Simulation summary

ReCoC (rhenium cobalt carbide) (P6_3mc, hexagonal) by r2SCAN → total magnetic moment 1.8 μB/formula unit
TiTaCo4Ir2 intermetallic (Pmm2, orthorhombic) by r2SCAN (remark: doubtful; another spin order may be lower) → magnetic moment 4.42 μB per formula unit
BaZn2Cl6 (P2) by r²SCAN+rVV10 → total spin moment 0.00 μB/formula unit
Ti5N4 (titanium nitride) (I4/m, tetragonal) by r2SCAN (remark: the magnetic order is undecided) → net magnetic moment 0.00 μB per formula unit
LiBaMnF6 (Cc) by PBE+U (remark: another spin order may be lower) → total spin moment 4.00 μB per formula unit
FeVMoO7 (iron vanadium molybdenum oxide) (P-1, triclinic) by PBE → net magnetic moment 0.00 μB/formula unit
Zn3AlAs3 (zinc aluminum arsenide) (P2/m, monoclinic) by r²SCAN+rVV10 → magnetic moment 0.00 μB per formula unit
LaInBiSb (lanthanum indium bismuth antimonide) (P2_1/m, monoclinic) by r²SCAN+rVV10 → total spin moment 0.00 μB per formula unit